[DFT (r2SCAN)] monoclinic ZnCuCoLa₂ (#11): ρλ product along the least favorable axis = 33.9 ×10⁻¹⁶ Ω m²
[DFT (r2SCAN)] monoclinic Ga₂Mn₂Ge (#12): ρλ product along the least favorable axis = 34.9 ×10⁻¹⁶ Ω m²
[r2SCAN+rVV10] monoclinic Mo₆AuTe₆ (#5): ρλ product along the least favorable axis = 107 ×10⁻¹⁶ Ω m²
[DFT (r2SCAN)] Ca3PtGe3 (C2/m): ρλ product along the least favorable axis = 61.7 ×10⁻¹⁶ Ω m²
[r2SCAN+rVV10] tetragonal Bi₄Pd₃RhBa₂ (#115): ρλ product along the least favorable axis = 106 ×10⁻¹⁶ Ω m²
[DFT (r2SCAN)] rhombohedral NbLa₆O₁₂ (#148): ρλ product along the least favorable axis = 186 ×10⁻¹⁶ Ω m², charge-current spin polarization Pj = -100 %
[DFT (r2SCAN)] orthorhombic Cu₅PtNi₆ (#71): ρλ product along the least favorable axis = 11.8 ×10⁻¹⁶ Ω m², charge-current spin polarization Pj = 52 %
[DFT (r2SCAN)] rhombohedral GaRu₃Sc₂ (#166): ρλ product along the least favorable axis = 13.4 ×10⁻¹⁶ Ω m², charge-current spin polarization Pj = 6 %